Within r2SCAN, AgTa3Si (No. 8) is found to have a density of 13.36 g/cm3, an energy relative to competing phases of 105 meV/atom, an atomization energy per atom of 6.56 eV per atom and a density of states at the Fermi level of 0.52 per eV per atom. Within r2SCAN, VPt9Al2 (P4/mmm) is found to have a minimum platinum–aluminum bond distance d_min of 2.73 Å, a NN Pt–Pt separation of 2.74 Å and a minimum vanadium–platinum bond distance d_min of 2.74 Å. Within HSE06+SOC, free carriers (electrons) in V4Ag2SrO12 (No. 125) (remark: The electrons are so heavy that they may hop rather than move in bands, which the calculation assumes) is found to have a thermopower S with 1e+18 carriers/cm³ at 300 K of -746 μV K⁻¹, a thermopower S with 1e+19 carriers/cm³ at 300 K of -548 μV K⁻¹, a thermopower S with 1e+20 carriers/cm³ at 300 K of -350 μV K⁻¹ and a thermopower S with 1e+21 carriers/cm³ at 300 K of -152 μV K⁻¹. TaYO4 (No. 14) was studied in r2SCAN, where its hydrostatic pressure coefficient of the energy gap equals 1.4 meV/GPa, its calculated hydrostatic deformation potential of the gap (dE_g/dlnV) equals -0.21 eV and its bulk modulus B equals 146 GPa. Within r2SCAN, Na2In2B2P4O18H2 (No. 14) is found to have a number of 2p electrons per boron atom in filled states of 1.1, a centroid of the occupied B 2p PDOS (E_VBM = 0) of -6.29 eV, a number of 3p electrons per phosphorus atom in filled states of 1.1, a centroid of the occupied P 3p PDOS (E_VBM = 0) of -4.96 eV, a number of 2p electrons per oxygen atom in filled states of 5.0 and a centroid of the occupied O 2p PDOS (E_VBM = 0) of -2.71 eV. Within r2SCAN, ordered Mg0.75Zn0.25O (No. 166) is found to have a bulk/shear modulus ratio of 1.56, a longitudinal acoustic velocity of 8.47 km s⁻¹, a shear wave velocity of 4.98 km s⁻¹, an average acoustic velocity of 5.52 km s⁻¹, a Debye temperature of 779 K and a κ_min of 2.3 W m⁻¹ K⁻¹. Zn12Y (No. 139) was studied in r2SCAN, where its free-carrier plasma frequency equals 5.85 eV, its root mean square (RMS) electron velocity on the Fermi surface equals 10.8 ×10⁵ m/s, its resistivity–mean free path product (ρλ) equals 16.1 ×10⁻¹⁶ Ω m², its ħω_p,min equals 5.13 eV, its maximum plasma frequency equals 7.09 eV and its product of resistivity and electron mean free path along the most favourable axis equals 11.2 ×10⁻¹⁶ Ω m². A missing F atom in Al6NaRb2F21 (No. 5) (Wyckoff 4c, x = 0.14, y = 0.72, z = 0.12) was studied in r²SCAN with HSE06 band edges (remark: By its imaginary polar vibration the perfect crystal would distort at 0 K, and these numbers are for the undistorted form), where its FWHM at 300 K of the luminescence from hole capture by a centre of charge 0 equals 0.98 eV. Within r2SCAN, VCu (Pm-3m) (on the lattice of VRu) is found to have a stiffness matrix element C44 of 77.97 GPa and a Poisson's ratio (Hill) of 0.393. Within r2SCAN, the (111) Heusler AlTiCu2 surface (Ti-terminated, with Cu beneath) is found to have a WF of 3.21 eV. Within r2SCAN, AlGaZn2Sc4 (No. 166) is found to have an electric field gradient Vzz at Zn of 0.09 ×10²¹ V/m², a (Vxx − Vyy)/Vzz at the Zn site of 0.00, a magnitude of e²qQ/h at the Zn site of 0.277 MHz, a highest-frequency Zn NQR line of 0.083 MHz, an electric field gradient Vzz at Ga of 0.08 ×10²¹ V/m² and a (Vxx − Vyy)/Vzz at the Ga site of 0.00. Within r²SCAN+rVV10, monolayer MoO3 stacked on monolayer PbI2 (remark: unreliable, as it has next to no gap) is found to have a binding energy Eb of 6.92 meV/Å², a d_int of 3.18 Å and an interface dipole (ID) of 0.449 eV. NiAu2In4 (R-3m) was studied in r2SCAN, where its lowest optical-branch frequency at the BZ center (negative for an imaginary mode) equals 54.92 cm⁻¹. Within r²SCAN+rVV10, MnK2Sb2Se6 (No. 12) is found to have an electric field gradient Vzz at K of -2.13 ×10²¹ V/m², a (Vxx − Vyy)/Vzz at the K site of 0.38, a magnitude of e²qQ/h at the K site of 3.10 MHz, a highest-frequency K NQR line of 1.59 MHz, an electric field gradient Vzz at Mn of 2.34 ×10²¹ V/m² and a (Vxx − Vyy)/Vzz at the Mn site of 0.17. IrHF6 (No. 12) was studied in r²SCAN+rVV10, where its largest magnetic moment from the spin density integrated over an atomic sphere equals 0.86 μ_B. AuPt4La5 (No. 71) was studied in r2SCAN, where its volume equals 27.6 Å3/atom. Within r²SCAN+rVV10, Ca2Ta2O7(110) on top of CsAu(110) is found to have an ideal work of separation (W_sep) of 0.71 J/m2, a minimum distance across the interface d_min of 2.60 Å and a dipole-induced potential shift at the interface of 1.11 eV. A S self-interstitial in Sc2SeS2 (No. 71) (optimal growth conditions for forming the defect) was studied in r²SCAN with HSE06 band edges, where its energy of defect formation with the Fermi level at the gap centre equals 1.05 eV. Y5P4Te (Immm) was studied in r2SCAN, where its interband contribution to ε2 at 3 eV equals 9.2 and its interband contribution to ε2 at 5 eV equals 9.1. Within r2SCAN, SrLiPO4 (No. 169) (remark: signs depend on the cell's orientation) is found to have a d14 of -1.8 pC/N, a d15 of -1.7 pC/N, a d31 of -0.3 pC/N and a d33 of 2.1 pC/N. Within r²SCAN+rVV10 shifted to the HSE06 gap, AlInHgTe4 (No. 82) is found to have a calculated optical absorption onset relative to Eg of 0.05 eV, a photon energy hν at the 10 per micron onset of direct absorption of 2.48 eV, a direct optical absorption coefficient α at λ = 589 nm of 2.8 per μm and a photovoltaic efficiency limit of a 0.5 μm film from direct optical transitions of 25.0 %. Within HSE06+SOC, La4N2Te2Se (No. 12) is found to have a Seebeck coefficient at zero doping and 600 K with 1/τ(E) ∝ DOS(E) of 550 μV K⁻¹ and a Seebeck coefficient at zero doping and 900 K with 1/τ(E) ∝ DOS(E) of 194 μV K⁻¹. Within r²SCAN+rVV10, Ga2HgPo4 (No. 82) is found to have a hull distance of 0.0 meV/atom, an atomization energy per atom of 2.55 eV per atom, a density of 8.07 g/cm3 and a formation enthalpy with spin-orbit coupling of -0.112 eV per atom. the (102) PtMn surface (No. 62) was studied in r2SCAN, where its WF equals 4.65 eV. the (01-18) ordered In0.5Al0.5As surface (No. 160) (As-terminated, with InAlAs beneath, from the bulk band edges) was studied in r²SCAN+rVV10, where its E_vac − E_VBM equals 5.19 eV. ErHSe (No. 187) was studied in r²SCAN, static, by perturbation theory, where its maximum static SHG coefficient for parallel polarizations equals 10.24 pm/V and its static Kurtz–Perry effective NLO coefficient dKP equals 7.07 pm/V. Mn5Si2 (P41212) was studied in r2SCAN (remark: without LO-TO splitting), where its maximum zone-center phonon frequency (no LO-TO splitting) equals 428 cm⁻¹. Within r²SCAN+SOC, free carriers (electrons) in GeAs2Se4 (No. 166) (remark: The undoped crystal's own electrons and holes change the coefficient by 10 μV/K or more up to 10¹⁸ per cm³ at 600 K and up to 10¹⁹ at 900 K, and the second set's often at heavier doping and lower temperature too. Those values hang on the gap, and on giving electrons and holes the same relaxation time. r2SCAN usually makes a gap too narrow. HSE06 gives these bands a gap of 0.75 eV) is found to have a peak τ-scaled power factor σS²/τ at 300 K of 21 ×10¹⁰ W/(m K² s) and a peak τ-scaled power factor σS²/τ at 600 K of 67 ×10¹⁰ W/(m K² s). Zn5Pd6Sb (No. 65) was studied in r2SCAN, where its number of 4d electrons per palladium atom in filled states equals 9.5, its palladium 4d band centre (filled states only, Fermi level at zero) equals -3.41 eV, its number of 3d electrons per zinc atom in filled states equals 10, its zinc 3d band centre (filled states only, Fermi level at zero) equals -7.62 eV, its number of 5s electrons per antimony atom in filled states equals 1.6 and its antimony 5s band centre (filled states only, Fermi level at zero) equals -10.29 eV. Within r2SCAN, Zn3Au3Zr2 (No. 160) is found to have a D(EF) with spin-orbit interaction of 0.22 per eV per atom. PtPd6Mo2 (No. 12) was studied in r2SCAN, where its bare Drude plasma energy equals 3.35 eV, its minimum unscreened plasma energy over polarizations equals 2.82 eV, its lowest plasmon energy ħω_pl equals 8.80 eV, its localised surface plasmon Q factor (−ε1/ε2) for 633 nm light equals 0.10, its absorptance averaged over the solar spectrum in the opaque limit equals 31 % and its fraction of daylight transmitted by a 10-nm-thick film equals 10 %. the (310) SnSc3B surface (No. 221) was studied in r2SCAN, where its WF equals 3.31 eV.